Simulation summary

MnRh14Ir [P4/mmm] by r²SCAN => E_above_hull 6 meV/atom, cohesive energy 5.47 eV/atom, DOS at the Fermi level 1.08 per eV per atom, bare electronic specific heat coefficient γ 40.5 mJ/(mol K²), density ρ 12.74 g/cm3, formation energy per atom including spin-orbit coupling -0.066 eV/atom
Sr2Au4In3Bi [P-4m2] by r²SCAN => E_above_hull 77 meV/atom, cohesive energy 3.25 eV/atom, DOS at the Fermi level 0.45 per eV per atom, bare electronic specific heat coefficient γ 10.6 mJ/(mol K²), density ρ 9.71 g/cm3, formation energy per atom including spin-orbit coupling -0.567 eV/atom
dolomite-type MnSn(BO3)2 by r²SCAN+U => molar heat capacity at constant volume at 50 K 16 J/(mol K), molar heat capacity at constant volume at 100 K 57 J/(mol K), molar heat capacity at constant volume at 200 K 119 J/(mol K), molar heat capacity at constant volume at 298 K 157 J/(mol K), molar heat capacity at constant volume at 600 K 211 J/(mol K), molar heat capacity at constant volume at 1000 K 233 J/(mol K)
V5W5Mo2 [C2/m] by r²SCAN => E_above_hull 10 meV/atom, cohesive energy 6.30 eV/atom, DOS at the Fermi level 0.61 per eV per atom, bare electronic specific heat coefficient γ 17.2 mJ/(mol K²), density ρ 12.83 g/cm3, formation energy per atom including spin-orbit coupling -0.086 eV/atom
Hf2PdN [P63/mmc] by PBEsol+DMFT => electronic specific heat coefficient 7.260 mJ/(mol K²)
ZrCoCuZn [F-43m] by PBEsol+DMFT => electronic specific heat coefficient 20.440 mJ/(mol K²)
fcc iridium [Fm-3m] by PBEsol + spin-orbit coupling => London penetration depth λ_L 23 nm, superconducting coherence length 2100 nm, electronic heat capacity coefficient renormalised by electron-phonon coupling 3.0 mJ/(K² mol of formula units), N(E_F) for both spins 0.89 per eV per atom, unscreened plasma frequency 10.1 eV, RMS Fermi speed 0.78 ×10⁶ m/s [experiment: Sommerfeld coefficient 3.2 mJ/(mol K²) (fcc)]
Y8Ge3Te4S [R-3m] by r²SCAN+rVV10 => E_above_hull 0.0 meV/atom, cohesive energy 5.34 eV/atom, DOS at the Fermi level 0.27 per eV per atom, bare electronic specific heat coefficient γ 10.1 mJ/(mol K²), density ρ 5.71 g/cm3, formation energy per atom including spin-orbit coupling -1.583 eV/atom